Calculated properties

Ag4CdN2 (R-3m, rhombohedral) by rMS-RPBEl => calculated Eg 0.00 eV
Y4N2S2Se (C2/m, monoclinic), (010) facet, 5.7 Å film by HISS => calculated Eg 2.08 eV
RhPd5Zn6 (Cmmm, orthorhombic) by DFT-r2SCAN => calculated Eg 0.00 eV
TaO (R-3m, rhombohedral) by TPSS => calculated Eg 0.00 eV
Rh4Ni (I4/m), at 10 GPa by HSE03 => calculated Eg 0.00 eV
Pa2IBr8 (C2/m, monoclinic) by r²SCAN+rVV10 => calculated Eg 0.41 eV
La2CoNiCu2Si4 (P4mm, tetragonal), +3% biaxial strain in the (110) plane, other dimensions held by DFT-PBEsol => calculated Eg 0.00 eV
CsBiMoSe5 (P1) by DFT-r2SCAN => calculated Eg 0.22 eV